r²SCAN gives Cs3TlMo2O8 (space group P-3m1, #164) an ab-plane effective electron mass of 2.9 m_e and a me* along c of 6.8 m_e.

r2SCAN+rVV10 predicts that alpha-GeSe (space group Pnma) has a conduction-band effective mass along a of 0.099 m_e, an electron effective mass along b of 1.2 m_e and a me* along c of 1.3 m_e.

r2SCAN+rVV10 predicts that KNaAgSb (space group P21/m, #11) has an electron effective mass along b of 0.16 m_e, an effective electron mass at 5° to the c direction of 0.64 m_e and an effective mass of conduction electrons along a direction inclined 5° to the reciprocal lattice vector a* of 0.94 m_e.

r2SCAN+rVV10 predicts that C9H14CdKN3O10 (space group P-1) has a me* at 7° from [110] of 8.2 m_e, a me* at 21° from [10−1] of 30 m_e and a me* at 14° from [1−11] of 46 m_e.

r2SCAN+rVV10 gives Cs3NdSm2Te6 (space group C2/m, #12) an electron effective mass along b of 0.41 m_e, a conduction-band effective mass along a of 0.41 m_e and an effective electron mass along c* of 0.63 m_e.

r²SCAN predicts that MgPoO3 (space group Pnma) has an electron effective mass along b of 0.51 m_e, a me* along c of 0.53 m_e and a conduction-band effective mass along a of 1.5 m_e.

r²SCAN predicts that Na3Pa2NbN6 (space group C2/m, #12) has an effective mass of conduction electrons along a direction inclined 6° to the reciprocal lattice vector a* of 0.74 m_e, an electron effective mass along b of 0.79 m_e and an effective electron mass at 6° to the c direction of 7.0 m_e.

r2SCAN+rVV10 predicts that TlGdSiS4 (space group P21, #4) has an effective electron mass along c* of 18 m_e, a conduction-band effective mass along a of 26 m_e and an electron effective mass along b of 27 m_e.

r²SCAN gives silinaite (NaLiSi2O5·2H2O) an effective mass of conduction electrons along a direction inclined 7° to the reciprocal lattice vector a* of 0.57 m_e and a me* perpendicular to that axis of 0.51 m_e.

r2SCAN+rVV10 predicts that Tl3Ce2BiSe6 (space group C2/m) has an effective electron mass m*e (∥ [10−1]) of 0.15 m_e, a me* at 5° from [101] of 0.50 m_e and an electron effective mass along b of 0.63 m_e.

r2SCAN+rVV10 predicts that BaGeS2 (space group P21/c, #14) has a me* along c of 0.74 m_e, an electron effective mass along b of 1.2 m_e and an electron effective mass perpendicular to the bc plane of 3.1 m_e.

r²SCAN predicts that BaPb3Ti4O12 (space group Pmm2, #25) has a conduction-band effective mass along a of 0.61 m_e and an electron effective mass along b of 0.64 m_e.

r2SCAN+rVV10 gives CsRbAsH (space group Cm, #8) an electron effective mass along b of 0.22 m_e, an effective mass of conduction electrons along a direction inclined 9° to the reciprocal lattice vector a* of 0.28 m_e and an effective electron mass at 9° to the c direction of 0.48 m_e.

r²SCAN gives SrTi(BO3)2 (space group R-3) an ab-plane effective electron mass of 2.7 m_e and a me* along c of 38 m_e.

r2SCAN+U predicts that CaMn(SO4)2 (space group P-3m1, #164) has an ab-plane effective electron mass of 2.0 m_e and a me* along c of 1.6 m_e.

r²SCAN predicts that GaAlP2 (space group P-4m2) has an ab-plane effective electron mass of 0.61 m_e and a me* along c of 0.40 m_e.

r²SCAN gives Cs2Tl2CdF6 (space group C2/m, #12) an effective mass of conduction electrons along a direction inclined 16° to the reciprocal lattice vector a* of 0.60 m_e, an electron effective mass along b of 0.88 m_e and an effective electron mass at 16° to the c direction of 1.4 m_e.

r2SCAN+rVV10 predicts that C7H11Cl4N2Sb (space group C2/c, #15) has a me* along c of 2.9 m_e, an electron effective mass perpendicular to the bc plane of 20 m_e and an electron effective mass along b of 27 m_e.

r2SCAN+U gives Ni2V2O7 (space group C2/m, #12) an effective electron mass at 28° to the c direction of 1.8 m_e, an effective mass of conduction electrons along a direction inclined 28° to the reciprocal lattice vector a* of 4.9 m_e and an electron effective mass along b of 8.3 m_e.

r2SCAN+rVV10 predicts that C15H12N4OS (space group P-1, #2) has an effective electron mass at 17° to the c direction of 1.9 m_e, a me* (22° from [100]) of 8.8 m_e and a me* at 21° from the (010) plane normal of 11 m_e.

r2SCAN+rVV10 gives LiPdCl4 (space group P21/c, #14) a conduction-band effective mass along a of 8.8 m_e, an electron effective mass along b of 8.8 m_e and an effective electron mass along c* of 21 m_e.

r2SCAN+rVV10 predicts that K2ZnGeBr6 (space group R3) has an ab-plane effective electron mass of 0.64 m_e and a me* along c of 0.60 m_e.

r²SCAN predicts that PdTeO4 (space group Pbcn, #60) has an electron effective mass along b of 0.52 m_e, a conduction-band effective mass along a of 0.67 m_e and a me* along c of 0.79 m_e.

r2SCAN+rVV10 predicts that SrPS4 (space group P-1, #2) has an effective mass of conduction electrons along a direction inclined 17° to the reciprocal lattice vector a* of 1.9 m_e, an electron effective mass along a direction 16° from the reciprocal axis c* of 2.1 m_e and an electron effective mass me* (12° off the b-axis) of 6.4 m_e.